{"compound": "Cu4Nb3", "space_group": "I4/mmm", "method": "PBEsol+DMFT", "electronic specific-heat coefficient γ [mJ/(mol K²)]": 10.381}
{"compound": "PtMo2Ti3", "space_group": "Cmmm", "method": "DFT-r2SCAN", "E_hull [meV atom⁻¹]": 41, "E_coh per atom [eV atom⁻¹]": 5.64, "density of states at the Fermi energy [per eV per atom]": 0.74, "bare electronic specific heat coefficient γ [mJ/(mol K²)]": 10.44, "mass density [g cm⁻³]": 9.47, "ΔHf (incl. SOC) [eV atom⁻¹]": -0.472}
{"compound": "CuCoP2O8", "space_group": "P21/m", "method": "r2SCAN+U", "entropy of lattice vibrations at 50 K [J/(mol K)]": 12, "entropy of lattice vibrations at 100 K [J/(mol K)]": 44, "entropy of lattice vibrations at 200 K [J/(mol K)]": 121, "entropy of lattice vibrations at 298 K [J/(mol K)]": 190, "entropy of lattice vibrations at 600 K [J/(mol K)]": 352, "entropy of lattice vibrations at 1000 K [J/(mol K)]": 491}
{"compound": "Sn9Mg2Sr3", "space_group": "Immm", "method": "DFT-r2SCAN", "E_hull [meV atom⁻¹]": 117, "E_coh per atom [eV atom⁻¹]": 3.05, "density of states at the Fermi energy [per eV per atom]": 0.41, "bare electronic specific heat coefficient γ [mJ/(mol K²)]": 13.4, "mass density [g cm⁻³]": 5.59, "ΔHf (incl. SOC) [eV atom⁻¹]": -0.327}
{"compound": "PtHf2N", "space_group": "Cmcm", "method": "DFT-r2SCAN", "E_hull [meV atom⁻¹]": 118, "E_coh per atom [eV atom⁻¹]": 7.25, "density of states at the Fermi energy [per eV per atom]": 0.60, "bare electronic specific heat coefficient γ [mJ/(mol K²)]": 5.68, "mass density [g cm⁻³]": 15.7, "ΔHf (incl. SOC) [eV atom⁻¹]": -1.447}
{"compound": "ZnIr4La2Sb3", "space_group": "P-4m2", "method": "DFT-r2SCAN", "E_hull [meV atom⁻¹]": 13, "E_coh per atom [eV atom⁻¹]": 5.28, "density of states at the Fermi energy [per eV per atom]": 0.42, "bare electronic specific heat coefficient γ [mJ/(mol K²)]": 9.8, "mass density [g cm⁻³]": 11.72, "ΔHf (incl. SOC) [eV atom⁻¹]": -0.718}
{"compound": "Ga2NiBa", "space_group": "R-3m", "system": "in the unit cell of BaIrGa2", "method": "PBEsol+DMFT", "electronic specific-heat coefficient γ [mJ/(mol K²)]": 7.756}
{"compound": "V2Sn3S6Se4", "space_group": "P3m1", "method": "PBEsol+DMFT", "electronic specific-heat coefficient γ [mJ/(mol K²)]": 98.59}
{"compound": "C16H12MnN8", "space_group": "C2/c", "method": "r2SCAN+rVV10", "entropy of lattice vibrations at 50 K [J/(mol K)]": 67, "entropy of lattice vibrations at 100 K [J/(mol K)]": 163, "entropy of lattice vibrations at 200 K [J/(mol K)]": 322, "entropy of lattice vibrations at 298 K [J/(mol K)]": 455, "entropy of lattice vibrations at 600 K [J/(mol K)]": 796, "entropy of lattice vibrations at 1000 K [J/(mol K)]": 1140}
{"compound": "Ni12VSc3", "space_group": "P4/mmm", "method": "DFT-r2SCAN", "E_hull [meV atom⁻¹]": 20, "E_coh per atom [eV atom⁻¹]": 4.87, "density of states at the Fermi energy [per eV per atom]": 0.46, "bare electronic specific heat coefficient γ [mJ/(mol K²)]": 17.4, "mass density [g cm⁻³]": 7.72}
{"compound": "Zn6Ca", "space_group": "Pnma", "method": "DFT-r2SCAN", "E_hull [meV atom⁻¹]": 22, "E_coh per atom [eV atom⁻¹]": 1.78, "density of states at the Fermi energy [per eV per atom]": 0.22, "bare electronic specific heat coefficient γ [mJ/(mol K²)]": 3.64, "mass density [g cm⁻³]": 6.28}
{"compound": "K3SmGa3B12S12I", "space_group": "P6322", "method": "DFT-r2SCAN", "Cv(50 K) [J/(mol K)]": 160, "Cv(100 K) [J/(mol K)]": 288, "Cv(200 K) [J/(mol K)]": 461, "Cv(298 K) [J/(mol K)]": 570, "Cv(600 K) [J/(mol K)]": 714, "Cv(1000 K) [J/(mol K)]": 765}
{"compound": "CaMg9Zn2", "space_group": "I41/amd", "method": "DFT-r2SCAN", "E_hull [meV atom⁻¹]": 11, "E_coh per atom [eV atom⁻¹]": 1.77, "density of states at the Fermi energy [per eV per atom]": 0.33, "bare electronic specific heat coefficient γ [mJ/(mol K²)]": 9.5, "mass density [g cm⁻³]": 2.39}
{"compound": "Hf4FeCo", "space_group": "I422", "method": "DFT-r2SCAN", "E_hull [meV atom⁻¹]": 88, "E_coh per atom [eV atom⁻¹]": 5.92, "density of states at the Fermi energy [per eV per atom]": 0.74, "bare electronic specific heat coefficient γ [mJ/(mol K²)]": 10.44, "mass density [g cm⁻³]": 12.76, "ΔHf (incl. SOC) [eV atom⁻¹]": -0.122}
{"compound": "Sc3Ni2Al", "space_group": "P4/mmm", "method": "DFT-r2SCAN", "E_hull [meV atom⁻¹]": 36, "E_coh per atom [eV atom⁻¹]": 4.63, "density of states at the Fermi energy [per eV per atom]": 0.61, "bare electronic specific heat coefficient γ [mJ/(mol K²)]": 8.64, "mass density [g cm⁻³]": 4.57}
{"compound": "Mn5Ge3", "space_group": "I4/mcm", "method": "DFT-r2SCAN", "E_hull [meV atom⁻¹]": 22, "E_coh per atom [eV atom⁻¹]": 3.64, "density of states at the Fermi energy [per eV per atom]": 0.42, "bare electronic specific heat coefficient γ [mJ/(mol K²)]": 8.00, "mass density [g cm⁻³]": 6.96}
{"compound": "TbCsSiS4", "space_group": "P212121", "method": "r2SCAN+rVV10", "entropy of lattice vibrations at 50 K [J/(mol K)]": 35.0, "entropy of lattice vibrations at 100 K [J/(mol K)]": 85.4, "entropy of lattice vibrations at 200 K [J/(mol K)]": 167.3, "entropy of lattice vibrations at 298 K [J/(mol K)]": 225.4, "entropy of lattice vibrations at 600 K [J/(mol K)]": 339.5, "entropy of lattice vibrations at 1000 K [J/(mol K)]": 427.0}
{"compound": "AgPt6Mo", "space_group": "P4/mmm", "method": "DFT-r2SCAN", "E_hull [meV atom⁻¹]": 17, "E_coh per atom [eV atom⁻¹]": 5.51, "density of states at the Fermi energy [per eV per atom]": 0.78, "bare electronic specific heat coefficient γ [mJ/(mol K²)]": 14.72, "mass density [g cm⁻³]": 18.52, "ΔHf (incl. SOC) [eV atom⁻¹]": -0.172}
{"compound": "pure Co3Sn2", "method": "DFT-r2SCAN", "(V_compound − V_elements)/V_elements [%]": -12.1, "ΔHf [kJ/mol]": 13.95, "energy relative to the lowest-energy decomposition products [kJ/mol]": 18.5, "Young's modulus of elasticity [GPa]": 132, "bulk modulus [GPa]": 124, "shear modulus (μ) [GPa]": 50}
{"compound": "ZnNi4Mn", "space_group": "C2/m", "method": "DFT-r2SCAN", "E_hull [meV atom⁻¹]": 101, "E_coh per atom [eV atom⁻¹]": 4.00, "density of states at the Fermi energy [per eV per atom]": 0.71, "bare electronic specific heat coefficient γ [mJ/(mol K²)]": 10.08, "mass density [g cm⁻³]": 8.65}
{"compound": "GaAgGeS4", "space_group": "I-4", "method": "DFT-r2SCAN", "entropy of lattice vibrations at 50 K [J/(mol K)]": 31.5, "entropy of lattice vibrations at 100 K [J/(mol K)]": 79.8, "entropy of lattice vibrations at 200 K [J/(mol K)]": 161.0, "entropy of lattice vibrations at 298 K [J/(mol K)]": 220.5, "entropy of lattice vibrations at 600 K [J/(mol K)]": 335.3, "entropy of lattice vibrations at 1000 K [J/(mol K)]": 422.8}
{"compound": "La2Fe2Co15", "space_group": "R-3m", "method": "DFT-r2SCAN", "E_hull [meV atom⁻¹]": 54, "E_coh per atom [eV atom⁻¹]": 4.65, "density of states at the Fermi energy [per eV per atom]": 0.73, "bare electronic specific heat coefficient γ [mJ/(mol K²)]": 32.9, "mass density [g cm⁻³]": 8.37}
{"compound": "Ir2Ni", "space_group": "Immm", "method": "PBEsol+DMFT at 600 K with a fixed double counting", "relative DMFT spectral weight of the magnetic ions at the poorer gap edge (taken as 0 for no gap or a gap set by a wide band) [%]": 0.00, "electronic heat capacity coefficient by DMFT [mJ/(mol K²)]": 8.1}
{"compound": "Ga3AgSr4", "space_group": "Pmm2", "method": "DFT-r2SCAN", "E_hull [meV atom⁻¹]": 49, "E_coh per atom [eV atom⁻¹]": 2.72, "density of states at the Fermi energy [per eV per atom]": 0.85, "bare electronic specific heat coefficient γ [mJ/(mol K²)]": 15.92, "mass density [g cm⁻³]": 4.42}